Computed values

## 1.6 µm layer of doped (1 × 10¹⁵/cm³) GaP
PBE phonon scattering with HSE06-matched bands in an energy-diffusion equation results
electron drift velocity at the breakdown field: 0.732 10⁷ cm/s